r2SCAN+U gives CrF$_3$ (chromium trifluoride) (Cmcm) a volume of the conventional unit cell (Z = 12) of 661.9 Å³ and a volume per atom of 13.79 Å³. r2SCAN gives Zr$_3$Fe$_4$Ge$_2$Si$_2$ (Immm) a volume of the conventional unit cell of 333.3 Å³ and a number of atoms in the cell of 22. r2SCAN gives HgPb2SnTe4 (P2/m) a volume of the conventional unit cell of 260.2 Å³ and a number of formula units Z of 1. PBE gives ZrOsSb (F$\bar{4}$3m) a volume of the conventional unit cell of 259.2 Å³ and a number of formula units Z of 4.